orthorhombic AgSi2Th2Zn in Pmm2, no. 25
functional: r²SCAN+rVV10
net moment: 0.00 μB/formula unit

Mg3B2N4 in P2/c
functional: HSE06 hybrid DFT
net moment: 0.00 μB/formula unit

tetragonal Al2IrMn2PtZn2 in P-4m2, no. 115
functional: HSE06 hybrid DFT
remark: another spin order may be lower
net moment: 8.19 μB/formula unit

ScURe4 in P63mc
functional: PBEsol+SOC
remark: doubtful
net moment: 0.45 μB/formula unit

orthorhombic Ca3Fe2O5 in Immm, no. 71
functional: WC
remark: another spin order may be lower
net moment: 6.07 μB/formula unit

trigonal Co2Ir2Ru in P-3m1, no. 164
functional: r2SCAN meta-GGA
net moment: 0.00 μB/formula unit

cubic Ag4Br5Rb in F-43m, no. 216
functional: HSEsol
net moment: 0.00 μB/formula unit

orthorhombic lanthanum scandate in Imma, no. 74
functional: r²SCAN+rVV10
net moment: 0.00 μB/formula unit

monoclinic GeN6Ti2W in Cc, no. 9
functional: r2SCAN meta-GGA
net moment: 0.00 μB/formula unit

trigonal Fe3O5Si in P-31m, no. 162
functional: r²SCAN+U
net moment: 0.00 μB/formula unit

orthorhombic Fe2Sn in Cmmm, no. 65
functional: DFT (PBE)
net moment: 0.00 μB/formula unit

CdCrSeTe in R3m
functional: DFT (PBEsol)
remark: another spin order may be lower
net moment: 4.0 μB/formula unit

hexagonal Ac3La in P6_3/mmc, no. 194
functional: r2SCAN meta-GGA
remark: the magnetic order is undecided
net moment: 1.4 μB/formula unit

tetragonal CoMn3Si6 in P-4c2, no. 116
functional: r2SCAN meta-GGA
net moment: 2.0 μB/formula unit

monoclinic Al2CrLi3O6 in C2/m, no. 12
functional: r²SCAN+U
net moment: 0.00 μB/formula unit

cubic InPd2Ti in Fm-3m, no. 225
functional: HSE06 hybrid DFT
net moment: 0.7 μB/formula unit

tetragonal CaCu3Ti2 in P4/mmm, no. 123
functional: r2SCAN meta-GGA
remark: another spin order may be lower
net moment: 1.87 μB/formula unit

NiPdTe in Pnma
functional: r2SCAN meta-GGA
net moment: 0.00 μB/formula unit

monoclinic BiCa2N3Sr in C2/m, no. 12
functional: r2SCAN meta-GGA
net moment: 0.09 μB/formula unit

monoclinic Co2Fe3Pt5 in P2/m, no. 10
functional: r2SCAN meta-GGA
remark: another spin order may be lower
net moment: 15.81 μB/formula unit

cubic Ba2O6VY in Fm-3m, no. 225
functional: r2SCAN meta-GGA
net moment: 0.00 μB/formula unit

Chevrel-phase GdMo6Se8
functional: r2SCAN meta-GGA
remark: the magnetic order is undecided
net moment: 0.00 μB/formula unit

ReTcBr8 in P2
functional: r²SCAN+rVV10
net moment: 0.00 μB/formula unit

hexagonal CaN2Nb2 in P6_3/mmc, no. 194
functional: r2SCAN meta-GGA
net moment: 0.00 μB/formula unit

cubic O7Pt2V2 in Fd-3m, no. 227
functional: r2SCAN meta-GGA
remark: another spin order may be lower
net moment: 3.99 μB/formula unit

NiMn31N32 in I4/mmm
functional: r2SCAN meta-GGA
net moment: 2.29 μB/formula unit

monoclinic CoGeS4 in P2, no. 3
functional: r²SCAN+rVV10
net moment: 0.00 μB/formula unit

rock-salt NaF in Fm-3m
functional: r2SCAN meta-GGA
net moment: 0.00 μB/formula unit

trigonal S3SeVW in P3m1, no. 156
functional: r²SCAN+D3(BJ)
remark: another spin order may be lower
net moment: 0.92 μB/formula unit

Mg2In2S5 in P3m1
functional: r²SCAN+rVV10
net moment: 0.00 μB/formula unit

orthorhombic BCo8P3Pt16 in Pmm2, no. 25
functional: r2SCAN meta-GGA
net moment: 18.64 μB/formula unit

trigonal AlCuF6 in P-3, no. 147
functional: WC
remark: doubtful; another spin order may be lower
net moment: 0.67 μB/formula unit